formula	theory	remark	E_c − E_F at the interface [eV]	E_F − E_v at the interface [eV]
interface between WC and β-Ga2O3(100)	r2SCAN with HSE06 band edges	this method failed its lab check	0.33	3.86